Simulation summary

Task: estimate the r2SCAN result for ScGe in Pnma.
Answer: unit-cell volume (8 atoms) 152.3 Å³

Task: estimate the r2SCAN result for Sr5Mn2N6 in C2/c.
Answer: unit cell volume (Z = 4) 884.0 Å³

Q: What does MS1 give for PdPtGe in P6_3mc?
A: The cell volume is 93.45 Å³ and the number of formula units Z is 2.

Task: estimate the PBE result for Li8Pd9Pb3 in R-3m.
Answer: unit cell volume (hexagonal axes) 1078 Å³, number of atoms in the cell 60 and volume per atom 17.96 Å³

Task: estimate the r2SCAN+rVV10 result for YTlSeTe in P-6m2.
Answer: volume of the conventional unit cell 249.8 Å³ and number of atoms in the cell 8

Task: estimate the r2SCAN result for TiAu6 in R-3.
Answer: unit cell volume (hexagonal axes) 360.1 Å³, number of formula units Z 3 and volume per atom 17.15 Å³

Q: What does PET-OMAD-S (machine-learned potential) give for Mg4SSe2Te in Amm2?
A: The unit-cell volume is 429.4 Å³ and the number of formula units Z is 2.

Task: estimate the r2SCAN result for Hf4InSn in Cmmm.
Answer: unit cell volume (Z = 2) 264.2 Å³ and volume per atom 22.02 Å³